First-principles data

With r2SCAN+U, we obtain for monoclinic cobalt metagermanate a unit cell volume (40 atoms) of 443.6 Å³. Calculations on HgBeTe2 (I-42d) with r²SCAN yield a unit cell volume (Z = 4) of 450.7 Å³. With SevenNet-0 (machine-learned potential), we obtain for IrCuAl (No. 156) a unit cell volume of 40.41 Å³ and a number of formula units Z of 1. Calculations on AcP (actinium phosphide) (No. 194) with r²SCAN yield a unit cell volume (16 atoms) of 500.5 Å³. With SevenNet-l3i5 (machine-learned potential), we obtain for Co$_{2}$Ge (dicobalt germanide) (No. 129) a unit cell volume of 73.75 Å³ and a number of atoms in the cell of 6. With r2SCAN+rVV10, we obtain for BaMnBiF (No. 129) a unit cell volume of 200.6 Å³ and a number of formula units Z of 2. Calculations on ordered Sc$_{0.75}$Al$_{0.25}$N (No. 139) with GGA-PBE yield a unit cell volume (16 atoms) of 173.4 Å³ and a volume per atom of 10.84 Å³. With rigid-ion Morse (force field), we obtain for SiO$_{2}$ (silica) (No. 9) (remark: doubtful: it relaxed to a cell whose proportions differ from the given one's by over 8%) a unit cell volume of 352.8 Å³ and a number of formula units Z of 8. With GGA-PBEsol, we obtain for La5Ag4Sn (P4/mmm) a unit cell volume (10 atoms) of 269.3 Å³ and a volume per atom of 26.93 Å³. With LDA, we obtain for AuPbAs (No. 198) a unit cell volume (Z = 4) of 271.2 Å³. With GFN1-xTB (tight binding), we obtain for SnGe3 (P3m1) a unit cell volume of 210.1 Å³ and a number of formula units Z of 2. Calculations on GaPN$_{2}$O (No. 8) with SevenNet-l3i5 (machine-learned potential) yield a unit cell volume of 242.1 Å³, a number of atoms in the cell of 20 and a volume per atom of 12.10 Å³.